HfTiAg (#107) / DFT-PBEsol / cell volume (6 atoms): 109.2 Å³
Mg2Hf3ZrIn2 (Fmmm) / DFT-HSE06 / cell volume V (32 atoms): 687.8 Å³ / volume per atom: 21.49 Å³
KCuZnAs4 (#119) / DFT-r2SCAN / conventional cell volume: 331.4 Å³ / number of atoms in the cell: 14 / volume per atom: 23.67 Å³
Ca2(Cl2)(SO4)2 (#12) / DFT-r2SCAN / unit cell volume: 444.1 Å³ / number of atoms in the cell: 28
face-centered cubic Co / DFT-r2SCAN / unit cell volume: 43.31 Å³ / number of atoms in the cell: 4
Cu2ZnSi2 (#12) / DFT-HSE06 / volume of the unit cell: 148.8 Å³ / number of atoms in the cell: 10 / volume per atom: 14.88 Å³
MgMn2SnO6 (#146) / DFT-r2SCAN / conventional cell volume (hexagonal axes): 321.9 Å³ / number of formula units Z: 3
Ga5InAs6 (#156) / PET-OMat-S (machine-learned potential) / volume of the unit cell (12 atoms): 297.5 Å³